First-principles data

- a-GeTeSe (atomic ratio Ge:Te:Se = 37:38:25): r²SCAN with HSE06's shift (remark: a learned potential made the glass) refractive index n at λ = 1550 nm 3.621
- a-GeSbSe (atomic ratio Ge:Sb:Se = 10:33:57): r²SCAN with HSE06's shift (remark: a learned potential made the glass) refractive index n at λ = 1550 nm 3.231
- a-InSbTe (atomic ratio In:Sb:Te = 7:30:63): r²SCAN with HSE06's shift (remark: a learned potential made the glass) refractive index n at λ = 1550 nm 4.681
- a-GeAsSe (atomic ratio Ge:As:Se = 32:28:40): r²SCAN with HSE06's shift (remark: a learned potential made the glass) refractive index n at λ = 1550 nm 3.203
- a-InSbTe (atomic ratio In:Sb:Te = 8:57:35): r²SCAN with HSE06's shift (remark: a learned potential made the glass) refractive index n at λ = 1550 nm 6.002
- amorphous Ge18P7Te75: r²SCAN with HSE06's shift (remark: a learned potential made the glass) refractive index n at λ = 1550 nm 4.580
- a-SnTe (atomic ratio Sn:Te = 14:86): r²SCAN with HSE06's shift (remark: a learned potential made the glass) refractive index n at λ = 1550 nm 5.285
- a-GeSiSe (atomic ratio Ge:Si:Se = 8:36:56): r²SCAN with HSE06's shift (remark: a learned potential made the glass) refractive index n at λ = 1550 nm 2.432
- a-GeAsTeSe (atomic ratio Ge:As:Te:Se = 11:14:27:48): r²SCAN with HSE06's shift (remark: a learned potential made the glass) refractive index n at λ = 1550 nm 3.084
- a-GeSbTe (atomic ratio Ge:Sb:Te = 50:12:38): r²SCAN with HSE06's shift (remark: a learned potential made the glass) refractive index n at λ = 1550 nm 4.932